Simulation summary

1. La3Pt4Si2 (space group C2/m): r²SCAN zz component of the Si electric-field-gradient tensor in its principal axis system 2.70 ×10²¹ V/m², asymmetry parameter η of the Si EFG tensor 0.11
2. La2Rh4PtB4 (space group Fmmm): r²SCAN interband ε_2 averaged over 800–2500 nm 26
3. CoGa4 (space group R-3m): r2SCAN+rVV10 shear modulus of elasticity 46 GPa, modulus of elasticity in tension 116 GPa
4. Ge–As–Se glass (21 at.% Ge, 48 at.% As and 31 at.% Se): r²SCAN (remark: a learned potential made the glass) static k value 12.434
5. K2CdBr3Cl (space group Immm): r2SCAN+rVV10 shifted to the HSE06 gap direct absorption edge (α = 1 μm⁻¹) 4.14 eV, computed optical absorption onset relative to E_g 0.33 eV, direct absorption edge (α = 10 μm⁻¹) 4.95 eV, 589 nm absorption coefficient due to k-conserving transitions 0.00 per μm, theoretical maximum power conversion efficiency of a 0.5 μm thick solar cell from direct absorption 0.0 %
6. RTP (RbTiO(PO4)), vacant O site, 4a site at (0.22, 0.55, 0.68): r2SCAN with HSE06 band edges (remark: further charges may be stable) emission bandwidth at 300 K for hole capture by a center of charge +1 0.58 eV
7. Mg5Pd6Au (space group Immm): r²SCAN R at λ = 450 nm 55 %, R at λ = 550 nm 59 %, R at λ = 633 nm 64 %, R at λ = 650 nm 65 %
8. Fe4S3 (space group P2_1/m): r2SCAN+rVV10 computed E_gap 0.26 eV
9. SrCaFeSnO6 (space group F-43m), recoil-free γ-ray resonance absorption by tin-119: r²SCAN tin isomer shift referenced to SnO2 or CaSnO3 0.11 mm/s, electric quadrupole splitting at the tin nucleus 0.00 mm/s
10. Sr2CuGe2Si (space group Fmmm): r²SCAN ρ × λ (worst axis) 138 ×10⁻¹⁶ Ω m²
11. LiSc2Cl6 (space group R3): r²SCAN average electron effective mass 6.00 m_e
12. SrMn2Cl6 (space group P-31m): r2SCAN+U+rVV10 NN Mn–Cl separation 2.54 Å, NN Sr–Cl separation 2.89 Å